Measurements on ZnS (zinc blende, F-43m, Z = 4) yield a unit cell volume of 160.1 Å³.
By experiment, one obtains for CdS2 (pyrite, Pa-3, 12 atoms per cell) a unit cell volume of 250.4 Å³.
By experiment, one obtains for CdFe2O4 (spinel, Fd-3m, Z = 8) a unit cell volume of 659.6 Å³.
Measurements on HgTi3 (Cu3Au type, Pm-3m, Z = 1, high-temperature form) yield a unit cell volume of 72.25 Å³.